| formula | space group | case | method | photodiode electron mobility μn [cm² V⁻¹ s⁻¹] | photodiode hole mobility μh [cm² V⁻¹ s⁻¹] |
|---|---|---|---|---|---|
| PrSeBr | P21/c | - | AMSET (on r2SCAN's bands) | 12.4 | 6.6 |
| rhombohedral MgIn₂Te₄ | R-3m, #166 | wavelength: 850, thickness: 1500, diameter: 30, bias: 3, gap: HSE06, bands: hse06 | AMSET (on HSE06's bands) | 525.7 | 26.8 |